Computed values

Formula & Symmetry & Case & Functional & Remark & Transition level below conduction band (+1/0) [eV] \\
\hline
rutile SnO2 & P42/mnm & interstitial H & r2SCAN with HSE06 band edges & - & 0.02 \\
anatase TiO2 & I41/amd & F incorporated on the O sublattice & r2SCAN with HSE06 band edges & further charges may be stable & 0.00 \\